Computed values

sodium sulfocyanate (NaSCN) (Pnma, #62) | r²SCAN | Vzz(Na): 0.42 ×10²¹ V/m² | asymmetry parameter of the electric field gradient at Na: 0.76 | magnitude of the Na quadrupole coupling constant: 1.05 MHz | highest Na NQR frequency: 0.574 MHz | Vzz(C): -3.65 ×10²¹ V/m² | asymmetry parameter of the electric field gradient at C: 0.05
Y3ZrZn2 (P4/mmm, #123) | r²SCAN | Vzz(Zr): 2.39 ×10²¹ V/m² | asymmetry parameter of the electric field gradient at Zr: 0.00 | magnitude of the Zr quadrupole coupling constant: 10.2 MHz | highest Zr NQR frequency: 3.05 MHz | Vzz(Zn): -0.94 ×10²¹ V/m² | asymmetry parameter of the electric field gradient at Zn: 0.00
In2VF6 (P21/c, #14) | r2SCAN+U | Vzz(In): -11.1 ×10²¹ V/m² | asymmetry parameter of the electric field gradient at In: 0.44 | magnitude of the In quadrupole coupling constant: 207 MHz | highest In NQR frequency: 34.0 MHz | Vzz(V): -7.93 ×10²¹ V/m² | asymmetry parameter of the electric field gradient at V: 0.10
KTlIrF6 (P-31c, #163) | r²SCAN | Vzz(F): 17.6 ×10²¹ V/m² | asymmetry parameter of the electric field gradient at F: 0.05
CeAg3Cl8 (R-3m, #166) | r2SCAN+rVV10 | Vzz(Ag): -2.00 ×10²¹ V/m² | asymmetry parameter of the electric field gradient at Ag: 0.79
Ba2In2Sn2As (C2/m, #12) | r²SCAN | Vzz(Ba): -4.45 ×10²¹ V/m² | asymmetry parameter of the electric field gradient at Ba: 0.93 | magnitude of the Ba quadrupole coupling constant: 25.4 MHz | highest Ba NQR frequency: 14.4 MHz | Vzz(In): -8.80 ×10²¹ V/m² | asymmetry parameter of the electric field gradient at In: 0.31
Li2SrGeS4 (I-42m) | r²SCAN | Vzz(S): 14.0 ×10²¹ V/m² | asymmetry parameter of the electric field gradient at S: 0.09 | magnitude of the S quadrupole coupling constant: 23.5 MHz | highest S NQR frequency: 11.8 MHz
KRuIO6 (P312, #149) | r²SCAN | Vzz(O): 12.0 ×10²¹ V/m² | asymmetry parameter of the electric field gradient at O: 0.72 | magnitude of the O quadrupole coupling constant: 7.42 MHz | highest O NQR frequency: 2.06 MHz
ordered Na1.5Li0.5PuO3 (C2/m, #12) | r2SCAN+U | Vzz(Li): 0.054 ×10²¹ V/m² | asymmetry parameter of the electric field gradient at Li: 0.21 | magnitude of the Li quadrupole coupling constant: 0.052 MHz | highest Li NQR frequency: 0.026 MHz
SrIr (Cmcm, #63) | r²SCAN | Vzz(Sr): 3.75 ×10²¹ V/m² | asymmetry parameter of the electric field gradient at Sr: 0.18 | magnitude of the Sr quadrupole coupling constant: 27.7 MHz | highest Sr NQR frequency: 4.60 MHz
RbMnOsO6 (P312) | r²SCAN | Vzz(Rb): -4.40 ×10²¹ V/m² | asymmetry parameter of the electric field gradient at Rb: 0.05 | magnitude of the Rb quadrupole coupling constant: 14.2 MHz | highest Rb NQR frequency: 7.10 MHz | Vzz(Mn): -0.54 ×10²¹ V/m² | asymmetry parameter of the electric field gradient at Mn: 0.72
Au6ZnGa2 (C2/m, #12) | r²SCAN | Vzz(Zn): 2.78 ×10²¹ V/m² | asymmetry parameter of the electric field gradient at Zn: 0.61 | magnitude of the Zn quadrupole coupling constant: 8.20 MHz | highest Zn NQR frequency: 2.31 MHz | Vzz(Ga): 5.33 ×10²¹ V/m² | asymmetry parameter of the electric field gradient at Ga: 0.33
ErRhSn (P-62m, #189) | r²SCAN | Vzz(Sn): -9.04 ×10²¹ V/m² | asymmetry parameter of the electric field gradient at Sn: 0.79
AgScSe2 (P-3m1, #164) | r²SCAN | Vzz(Ag): -0.80 ×10²¹ V/m² | asymmetry parameter of the electric field gradient at Ag: 0.00 | Vzz(Sc): -0.137 ×10²¹ V/m² | asymmetry parameter of the electric field gradient at Sc: 0.00 | magnitude of the Sc quadrupole coupling constant: 0.729 MHz | highest Sc NQR frequency: 0.156 MHz
ScHfZn3 (Cmcm, #63) | r²SCAN | Vzz(Sc): -2.17 ×10²¹ V/m² | asymmetry parameter of the electric field gradient at Sc: 0.12 | magnitude of the Sc quadrupole coupling constant: 11.5 MHz | highest Sc NQR frequency: 2.47 MHz | Vzz(Hf): -21.8 ×10²¹ V/m² | asymmetry parameter of the electric field gradient at Hf: 0.22
CsKSnTeSe2 (P-1) | r2SCAN+rVV10 | Vzz(Cs): -5.41 ×10²¹ V/m² | asymmetry parameter of the electric field gradient at Cs: 0.39 | magnitude of the Cs quadrupole coupling constant: 0.448 MHz | highest Cs NQR frequency: 0.095 MHz | Vzz(K): 0.66 ×10²¹ V/m² | asymmetry parameter of the electric field gradient at K: 0.50
YMg4Ru (Cmmm, #65) | r²SCAN | Vzz(Ru): 3.12 ×10²¹ V/m² | asymmetry parameter of the electric field gradient at Ru: 0.92 | magnitude of the Ru quadrupole coupling constant: 34.7 MHz | highest Ru NQR frequency: 9.30 MHz
NpMoC2 (Pnma, #62) | r²SCAN | Vzz(Mo): 7.05 ×10²¹ V/m² | asymmetry parameter of the electric field gradient at Mo: 0.62 | magnitude of the Mo quadrupole coupling constant: 3.75 MHz | highest Mo NQR frequency: 1.06 MHz
Sr6PS2Br3 (C2/m, #12) | r2SCAN+rVV10 | Vzz(P): 1.03 ×10²¹ V/m² | asymmetry parameter of the electric field gradient at P: 0.02 | Vzz(S): 1.20 ×10²¹ V/m² | asymmetry parameter of the electric field gradient at S: 0.03 | magnitude of the S quadrupole coupling constant: 2.01 MHz | highest S NQR frequency: 1.00 MHz
AgAu4Ge (Amm2, #38) | r²SCAN | Vzz(Ag): 2.78 ×10²¹ V/m² | asymmetry parameter of the electric field gradient at Ag: 0.45 | Vzz(Ge): -1.55 ×10²¹ V/m² | asymmetry parameter of the electric field gradient at Ge: 0.74 | magnitude of the Ge quadrupole coupling constant: 7.35 MHz | highest Ge NQR frequency: 1.17 MHz
CoNi9Zn2 (P4/mmm, #123) | r²SCAN | Vzz(Co): 3.18 ×10²¹ V/m² | asymmetry parameter of the electric field gradient at Co: 0.00 | magnitude of the Co quadrupole coupling constant: 32.3 MHz | highest Co NQR frequency: 6.93 MHz | Vzz(Zn): 0.20 ×10²¹ V/m² | asymmetry parameter of the electric field gradient at Zn: 0.00
Ba2PtSi (R3m, #160) | r2SCAN+rVV10 | Vzz(Si): -0.74 ×10²¹ V/m² | asymmetry parameter of the electric field gradient at Si: 0.00
CrW3O12 (P1, #1) | r²SCAN | Vzz(Cr): 4.78 ×10²¹ V/m² | asymmetry parameter of the electric field gradient at Cr: 0.40 | magnitude of the Cr quadrupole coupling constant: 17.3 MHz | highest Cr NQR frequency: 8.89 MHz
cubic perovskite potassium vanadium trifluoride | r2SCAN+U | Vzz(K): 0.00 ×10²¹ V/m² | Vzz(V): 0.00 ×10²¹ V/m² | Vzz(F): 6.82 ×10²¹ V/m² | asymmetry parameter of the electric field gradient at F: 0.00
TaNiPdPt (I-4m2) | r²SCAN | Vzz(Ta): -6.98 ×10²¹ V/m² | asymmetry parameter of the electric field gradient at Ta: 0.00 | magnitude of the Ta quadrupole coupling constant: 535 MHz | highest Ta NQR frequency: 115 MHz | Vzz(Ni): -5.76 ×10²¹ V/m² | asymmetry parameter of the electric field gradient at Ni: 0.00
Hf2FeCo2IrAl2 (P-4m2, #115) | r²SCAN | Vzz(Al): 0.06 ×10²¹ V/m² | asymmetry parameter of the electric field gradient at Al: 0.81 | magnitude of the Al quadrupole coupling constant: 0.225 MHz | highest Al NQR frequency: 0.061 MHz
MgCoCl4·8H2O (P-1, #2) | r2SCAN+U+rVV10 | Vzz(Mg): -0.27 ×10²¹ V/m² | asymmetry parameter of the electric field gradient at Mg: 0.42 | magnitude of the Mg quadrupole coupling constant: 1.32 MHz | highest Mg NQR frequency: 0.382 MHz | Vzz(Co): 8.74 ×10²¹ V/m² | asymmetry parameter of the electric field gradient at Co: 0.83
MgRhZn4 (F-43m, #216) | r²SCAN | Vzz(Mg): 0.00 ×10²¹ V/m² | Vzz(Rh): 0.00 ×10²¹ V/m² | Vzz(Zn): -2.04 ×10²¹ V/m² | asymmetry parameter of the electric field gradient at Zn: 0.00 | magnitude of the Zn quadrupole coupling constant: 6.02 MHz | highest Zn NQR frequency: 1.81 MHz
Sr6Rh2NI3 (C2/m) | r2SCAN+rVV10 | Vzz(Rh): -1.36 ×10²¹ V/m² | asymmetry parameter of the electric field gradient at Rh: 0.16 | Vzz(N): 1.46 ×10²¹ V/m² | asymmetry parameter of the electric field gradient at N: 0.06 | magnitude of the N quadrupole coupling constant: 0.723 MHz | highest N NQR frequency: 0.554 MHz
Al3Te3I (Pnma, #62) | r2SCAN+rVV10 | Vzz(I): 47.8 ×10²¹ V/m² | asymmetry parameter of the electric field gradient at I: 0.18 | magnitude of the I quadrupole coupling constant: 796 MHz | highest I NQR frequency: 237 MHz
AuAlTe2 (P-1, #2) | r2SCAN+rVV10 | Vzz(Al): 0.55 ×10²¹ V/m² | asymmetry parameter of the electric field gradient at Al: 0.78 | magnitude of the Al quadrupole coupling constant: 1.95 MHz | highest Al NQR frequency: 0.536 MHz
NaSrMnH6 (F-43m, #216) | r²SCAN | Vzz(H): 0.75 ×10²¹ V/m² | asymmetry parameter of the electric field gradient at H: 0.39 | magnitude of the H quadrupole coupling constant: 0.052 MHz | highest H NQR frequency: 0.044 MHz